DFT results

When the MgSe (100) (Fm-3m)/GeSb2Te4 (0001) (R-3m) interface is calculated with r²SCAN+rVV10 with HSE06 band edges, the valence-band edge of the film above that of the substrate is -0.84 eV. When the GeSe (001) (Pnma)/AgCl (110) (Fm-3m) interface is calculated with r²SCAN+rVV10 with HSE06 band edges, the valence-band edge of the film above that of the substrate is 0.96 eV and the conduction-band edge of the film above that of the substrate is -0.07 eV. We ran r²SCAN+rVV10 with HSE06 band edges on Fm-3m BaTe(100) on P-1 HfZrO4(001) [baddeleyite (001)] and found that its valence-band edge of the film above that of the substrate is 2.53 eV and its conduction-band edge of the film above that of the substrate is -0.793 eV. We ran r²SCAN+rVV10 with HSE06 band edges on the InGaAs2 (100) (P-4m2) [zincblende (110)]/OsSb2 (010) (Pnnm) interface and found that its valence-band edge of the film above that of the substrate is 0.377 eV and its conduction-band edge of the film above that of the substrate is 0.0508 eV. We ran r²SCAN+rVV10 with HSE06 band edges on the Cs2SnCl6 (111) (Fm-3m)/InSe (0001) (P6_3/mmc) interface and found that its valence-band edge of the film above that of the substrate is -1.94 eV and its conduction-band edge of the film above that of the substrate is 0.85 eV. We ran r²SCAN+rVV10 with HSE06 band edges on the CuI (0001)A (P6_3mc)/Al2O3 (0001) (R-3c) interface, coincidence cell 2 and found that its valence-band edge of the film above that of the substrate is 2.80 eV and its conduction-band edge of the film above that of the substrate is -2.80 eV. We ran r²SCAN+rVV10 with HSE06 band edges on I4/mmm Sm2O2Te(103) on F-43m AlSb(110) (remark: 4f levels left out) and found that its valence-band edge of the film above that of the substrate is -1.14 eV and its conduction-band edge of the film above that of the substrate is -0.67 eV. We ran r²SCAN+rVV10 with HSE06 band edges on the SrHfO3 (010) (Pnma)/PbS (100) (Fm-3m) interface and found that its valence-band edge of the film above that of the substrate is -2.70 eV and its conduction-band edge of the film above that of the substrate is 2.60 eV. When P3121 Te(10-10) on Pnnm RuSb2(010) is calculated with r²SCAN+rVV10 with HSE06 band edges, the valence-band edge of the film above that of the substrate is 0.333 eV and the conduction-band edge of the film above that of the substrate is 0.223 eV. We ran r²SCAN+rVV10 with HSE06 band edges on the ZnS (100) (F-43m)/ZnGeN2 (010) (Pna2_1) interface and found that its valence-band edge of the film above that of the substrate is -0.198 eV and its conduction-band edge of the film above that of the substrate is -0.0587 eV. When the KYS2 (0001) (R-3m)/MoTe2 (0001) (P6_3/mmc) interface is calculated with r²SCAN+rVV10 with HSE06 band edges, the valence-band edge of the film above that of the substrate is 0.671 eV and the conduction-band edge of the film above that of the substrate is 2.71 eV. We ran r²SCAN+rVV10 with HSE06 band edges on the GeTe (100) (Fm-3m)/PrScO3 (101) (Pnma) interface, coincidence cell 2 (remark: 4f levels left out) and found that its valence-band edge of the film above that of the substrate is 2.83 eV and its conduction-band edge of the film above that of the substrate is -2.96 eV. When the InF3 (10-11) (R-3c)/ZnP2 (001) (P4_32_12) interface, coincidence cell 2 is calculated with r²SCAN+rVV10 with HSE06 band edges, the valence-band edge of the film above that of the substrate is -4.66 eV and the conduction-band edge of the film above that of the substrate is -0.352 eV. We ran r²SCAN+rVV10 with HSE06 band edges on the MoO3 (100) (Pnma)/Rb2SnCl6 (111) (Fm-3m) interface and found that its valence-band edge of the film above that of the substrate is -1.78 eV and its conduction-band edge of the film above that of the substrate is -2.35 eV. When the GaSb (111)A (F-43m)/MoS2 (0001) (R3m) interface is calculated with r²SCAN+rVV10 with HSE06 band edges, the valence-band edge of the film above that of the substrate is 1.03 eV and the conduction-band edge of the film above that of the substrate is 0.24 eV. When I-42d AgInS2(103) on I-42d CuInSe2(103), fit 3 is calculated with HSE06 hybrid DFT (remark: not checked against measurements), the valence-band edge of the film above that of the substrate is -0.63 eV and the conduction-band edge of the film above that of the substrate is 0.09 eV.